- LaSc2Mg3 (space group P4/mmm): r2SCAN meta-GGA nearest neighbours (Sc–Mg) 3.09 Å, nearest neighbours (La–Mg) 3.50 Å
- NiAl₂S₄ (space group P4₁22, no. 91): r2SCAN meta-GGA (remark: without LO-TO splitting) top optical phonon 467 cm-1
- Ga₂GeAt₆ (space group R3, no. 146): r²SCAN+rVV10 electrons per atom (filled shells, Ga 4s) 1.2, band centre from the valence band top (filled shells, Ga 4s) -6.27 eV, electrons per atom (filled shells, Ga 4p) 1.8, band centre from the valence band top (filled shells, Ga 4p) -4.19 eV, electrons per atom (filled shells, Ge 4s) 2.0, band centre from the valence band top (filled shells, Ge 4s) -7.20 eV
- C₅H₁₂N₈O₈ (space group I4̄, no. 82): r²SCAN with spin–orbit coupling valence spin splitting 1 meV, conduction spin splitting 0.00 meV
- Mo5As4 (space group I4/m): r2SCAN meta-GGA root mean square Fermi speed 0.42 ×10⁶ m/s, coupling weighted logarithmic mean phonon energy 20 meV, coupling weighted root mean square phonon energy 22 meV, lambda times mean square phonon energy 210 meV², phonon energy below which half of lambda lies 20 meV, highest phonon energy 40 meV
- MgZn2-type CaAl₂: r2SCAN meta-GGA unscreened plasma energy of free electrons 4.84 eV, least unscreened plasma energy over polarisations 4.45 eV, lowest plasmon 13.15 eV, plasmonic quality −ε1/ε2 at 633 nm 0.20, sunlight absorbed by an opaque piece 32 %, daylight through a 10 nm film 25 %
- La₃In₃AlGe₂ (space group P6̄2m, no. 189): r2SCAN meta-GGA mean interband ε2 from 800 to 2500 nm 49
- Sr2GeTe2S2 (space group P21/m), electrons: r²SCAN with spin–orbit coupling (remark: The undoped crystal's own electrons and holes change the coefficient by 10 μV/K or more up to 10¹⁹ per cm³ at 900 K, and the second set's often at heavier doping and lower temperature too. Those values hang on the gap, and on giving electrons and holes the same relaxation time. r2SCAN usually makes a gap too narrow. HSE06 gives these bands a gap of 0.99 eV) highest power factor over relaxation time (300 K) 6.3 ×10¹⁰ W/(m K² s), highest power factor over relaxation time (600 K) 20 ×10¹⁰ W/(m K² s), highest power factor over relaxation time (900 K) 36 ×10¹⁰ W/(m K² s)
- YCo₃Ni₂ (space group P6/mmm, no. 191): HSE06 hybrid DFT theoretical band gap 0.00 eV
- crystalline Mo₃Zr gate electrode on amorphous HfO₂, with 4.5 O/nm² at the interface: r2SCAN meta-GGA (remark: a learned potential made the glass) work function of the parted electrode 4.636 eV, unrelaxed work of separation 3.071 J/m²
- BaPb₂O₂Te (space group P2₁/m, no. 11): r²SCAN+rVV10 energy of formation -1.62 eV/atom
- Ni₂Pt₇(0001) (space group P3̄1m, no. 162), slab: large: r2SCAN meta-GGA adsorption energy of H by r2SCAN -0.23 eV, adsorption energy of S by r2SCAN -0.98 eV, adsorption energy of H less that of S by r2SCAN 0.75 eV
- WCr5 (space group Cmmm): r2SCAN meta-GGA volume 13.2 Å³/atom
- C₁₀H₁₀CoN₄O₄ (space group P2₁/c, no. 14): r²SCAN+rVV10 theoretical band gap 1.67 eV
- Nb₂Pd₃Se₈ (space group Pbam, no. 55), V_{Nb} center, in the growth that favours it most: r²SCAN with HSE06 band edges formation energy with Fermi level at valence band top (charge +3) 2.51 eV, formation energy with Fermi level at valence band top (charge +1) 2.01 eV, formation energy with Fermi level at valence band top (charge 0) 2.53 eV, formation energy with Fermi level at valence band top (charge -1) 3.24 eV, formation energy with Fermi level at valence band top (charge -2) 4.88 eV, formation energy with Fermi level at valence band top (charge -3) 6.07 eV
- RbCeS₂ (space group R3̄m, no. 166), +1.2% uniaxial strain along [1-100]: HSE06 hybrid DFT net moment 0.25 μB/atom
- La6Al3Ga2Ge (space group C2): HSE03 density of states within about 0.4 eV of the Fermi level 0.811 states/eV per atom
- AuBS₂ (space group I4̄2d, no. 122): HSE06 hybrid DFT theoretical least direct gap 2.71 eV
- MnRh2Al8 (space group Immm): r2SCAN meta-GGA volume 14.8 Å³/atom
- m-LaNbO₄, La 3d5/2 core level: HSE06 hybrid DFT binding energy from the valence band top 827.07 eV
- SrPd3Sn2 (space group P6/mmm): r2SCAN meta-GGA mean Bader basin volume (Sr) 20.0 Å³, mean Bader basin volume (Pd) 22.6 Å³, mean Bader basin volume (Sn) 20.8 Å³
- NaCa₂EuF₈ (space group I4/mmm, no. 139): r2SCAN meta-GGA quadrupole coupling size (Ca) 0.116 MHz, highest NQR line (Ca) 0.025 MHz, field gradient Vzz (F) 1.73 ×10²¹ V/m², field gradient's asymmetry (F) 0.78
- ZnRh₂O₄(111) with an IrGe₄(0001) overlayer: r²SCAN+rVV10 shortest distance across 1.91 Å
- zinc-blende GaN (space group F4̄3m, no. 216): r2SCAN meta-GGA refractive index 2.346; vs observed: refractive index 2.34 (zincblende, low-frequency value)
- Mg₂ZnAs₂ (space group Ibam, no. 72): r2SCAN meta-GGA nearest neighbours (Zn–As) 2.53 Å, nearest neighbours (Mg–As) 2.67 Å
- MoRh₅ (space group P6̄2m, no. 189), on the lattice of MoPd5: DFT-LDA density of states within about 0.2 eV of the Fermi level 1.163 states/eV per atom
- YRh₃P₂ (space group C2/m, no. 12): r2SCAN meta-GGA unscreened plasma energy of free electrons 2.26 eV, least unscreened plasma energy over polarisations 1.22 eV, lowest plasmon 19.45 eV, sunlight absorbed by an opaque piece 48 %, daylight through a 10 nm film 22 %, width of hyperbolic range 0.00 eV
- InAs₂Se₆(130) (space group C2/c, no. 15): r²SCAN+rVV10 surface energy 0.22 J/m2
- Ag4Si2TeSSe4 (space group Cm), 1 + 1 superlattice: DFT (PBEsol) onset of strong absorption (10 per μm) 1.777 eV, reflectance at 589 nm 34.03 %, refractive index at 589 nm 3.581, extinction coefficient at 589 nm 0.853, refractive index at 193 nm 1.851, extinction coefficient at 193 nm 1.786
- Y3WO7 (space group C2221): r2SCAN meta-GGA (remark: the magnetic order is undecided) net moment 0.09 μB/atom
- Sc3Zn3Ga (space group Imm2): r2SCAN meta-GGA energy of formation -0.44 eV/atom
- C₇H₄NO₄Rh (space group P2₁/c, no. 14): r²SCAN+rVV10 energy of formation -0.33 eV/atom